orthorhombic Cs4TiSiAs4 in I222 (temperature: 900, bands: hse06, carriers: holes, doping: 19) was studied in AMSET without the carriers' screening of phonons (r2SCAN's bands fitted to HSE06's, with spin-orbit coupling), where its AMSET thermopower at 900 K for 10¹⁹ cm⁻³ hole doping equals 449 μV/K, its peak thermoelectric power factor (PF) for holes calculated with AMSET at 900 K equals 3.5 μW/(cm K²), its p-type PF_max (AMSET, best axis, 900 K) equals 10.8 μW/(cm K²), its thermoelectric power factor (PF) anisotropy ratio, best/worst axis, with hole doping optimized for the best axis (AMSET, T = 900 K) equals 276.4 and its p-type zT_max at 900 K for an assumed κ_lat equals 0.27.